Computed values

According to HSE06, the (21$\bar{3}$4) face of MoO$_{6}$Sr$_{3}$ [R$\bar{3}$, #148] (Sr termination above SrO$_{6}$, Sr and 2 Mo, from the bulk band edges) has a surface ionization potential (IP) of 5.72 eV.
According to vdW-DF2, the (100) surface of InCrO3 [Pnma] (10.7 Å film) (remark: not the ground state) has a surface ionization potential (IP) of 5.22 eV.
According to HSE06, the (110) surface of Ca2BeSi2O7 [P-421m] (ending in SiO over 2 O, from the bulk band edges) has a surface ionization potential (IP) of 8.31 eV.
According to r2SCAN, the (102) face of Cd$_{4}$S$_{2}$SeTe [I$\bar{4}$2m, #121] has a surface ionization potential (IP) of 5.92 eV.
According to HSE06, the (101) face of CuF$_{6}$MgZn [P4$_{2}$nm, #102] (F termination above Cu, F and F, from the bulk band edges) has a surface ionization potential (IP) of 8.43 eV.
At the HSE06 level, the (100) face of BrHSTl$_{2}$ [P2$_{1}$/m, #11] (12.0 Å thick film) shows a surface ionization potential (IP) of 5.41 eV.
At the r2SCAN level, the (001) surface of LaInS3 [Pnma] shows a surface ionization potential (IP) of 6.46 eV.
According to r2SCAN, the (100) surface of ZnCr2Se4 [Fd-3m] (ending in half a plane of Zn over 2 Se, from the bulk band edges) has a surface ionization potential (IP) of 5.93 eV.
At the r2SCAN level, the (111) face of diamond (carbon) (C termination above C, from the bulk band edges) shows a surface ionization potential (IP) of 7.13 eV. In the lab, it shows a surface ionisation energy of 6.25 eV (diamond, single crystal, (111) face, 2x1 reconstruction).
At the r2SCAN+rVV10 level, the (001) face of IO$_{9}$TaTiV$_{2}$ [P4/n, #85] shows a surface ionization potential (IP) of 7.17 eV.
At the HSE06 level, the (001) face of La$_{2}$N$_{2}$Se [C2/c, #15] (a half layer of Se termination above La, from the bulk band edges) shows a surface ionization potential (IP) of 2.66 eV.
According to r2SCAN, the (310) face of CoCr$_{4}$NiS$_{8}$ [F$\bar{4}$3m, #216] (a half layer of S termination above Cr (out of NiCoCr$_{2}$), a half layer of S, a half layer of Cr$_{2}$S$_{4}$, a half layer of S, NiCoCr (out of NiCoCr$_{2}$), a half layer of S and Cr$_{2}$S$_{4}$, from the bulk band edges) has a surface ionization potential (IP) of 5.86 eV.
According to SCAN, the (110) face of BiGa$_{2}$P [I$\bar{4}$2d, #122] (4.2 Å thick film) has a surface ionization potential (IP) of 5.06 eV.
At the r2SCAN level, the (110) surface of Li3In2AlTe6 [I-42d] shows a surface ionization potential (IP) of 5.89 eV.
According to HSE06, the (011) face of lithium beryllium silicate [Pc, #7] (a half layer of Li termination above O, from the bulk band edges) has a surface ionization potential (IP) of 8.48 eV.
At the r2SCAN+rVV10 level, the (100) surface of Cd2ZnTe2Se [Cmc21] shows a surface ionization potential (IP) of 5.68 eV.
At the HSE12s level, the (110) surface of ScCuSe2 [C2/m] (11.1 Å film) shows a surface ionization potential (IP) of 5.96 eV.
According to BEEF-vdW, a S atom occupying a F lattice site (SF) in a sheet of uranyl difluoride (1/14 substitution) (remark: doubtful: the result may have an error that comes from the set-up or the analysis) has an ionization potential (IP) of 8.98 eV.
At the HSE06 level, the (100) face of Ag$_{2}$CuN$_{4}$O$_{12}$ [P$\bar{1}$, #2] (a half layer of O termination above NO (out of NO$_{3}$) and O, from the bulk band edges) shows a surface ionization potential (IP) of 8.36 eV.
At the LDA level, the (11-20) surface of Cd3HgS2Se2 [R3m] (4.2 Å film) shows a surface ionization potential (IP) of 5.89 eV.
At the r2SCAN+rVV10 level, the (001) face of GeK$_{4}$P$_{4}$S$_{12}$ [C2/c, #15] (KS termination above 2 S, from the bulk band edges) shows a surface ionization potential (IP) of 5.62 eV.
At the r2SCAN level, the (130) face of cesium strontium iodide [Cmcm, #63] shows a surface ionization potential (IP) of 5.83 eV.
At the r2SCAN+rVV10 level, the (001) face of monoclinic germanium oxide (7.0 Å thick film) shows a surface ionization potential (IP) of 8.08 eV.
At the r2SCAN level, the (01-1) surface of LaAg(SeO4)2 [P-1] (ending in O over half a plane of O, LaSe and O, from the bulk band edges) shows a surface ionization potential (IP) of 6.59 eV.
According to HSE06, the (110) face of Ag$_{2}$CaSe$_{4}$Te [Imma, #74] (8.5 Å thick film) has a surface ionization potential (IP) of 5.07 eV.
At the HSE06 level, the (110) surface of SrBi2Nb2O9 [Cmc21] (ending in O over O, Bi and NbO, from the bulk band edges) shows a surface ionization potential (IP) of 7.36 eV.
At the HSE06 level, the (001) face of LiO$_{3}$Ru [Pnma, #62] (7.5 Å thick film) shows a surface ionization potential (IP) of 6.17 eV.
At the HSE06 level, the (11$\bar{1}$) face of C$_{6}$H$_{8}$CdN$_{10}$O$_{4}$ [C2/c, #15] (H (out of NH) termination above H (out of CH), N (out of ON), Cd, O (out of ON), C (out of CH), CO, N (out of NH) and NH$_{2}$, from the bulk band edges) shows a surface ionization potential (IP) of 7.20 eV.
According to HSE06, the (100) surface of cubic perovskite CsHgF3 [Pm-3m] (ending in half a plane of CsF over HgF2, from the bulk band edges) has a surface ionization potential (IP) of 6.26 eV.
At the r2SCAN level, the (11$\bar{2}$0) face of CdHfN$_{2}$ [P3m1, #156] shows a surface ionization potential (IP) of 4.37 eV.
At the r2SCAN+rVV10 level, the (101) face of C$_{9}$H$_{7}$AgBF$_{4}$N$_{7}$ [P2$_{1}$/m, #11] (2 F termination above F, B, 4 H and 4 C, from the bulk band edges) shows a surface ionization potential (IP) of 5.96 eV.
At the r2SCAN level, the (011) face of barium orthotitanate [P2$_{1}$/c, #14] (O termination above O and Ba, from the bulk band edges) shows a surface ionization potential (IP) of 5.08 eV.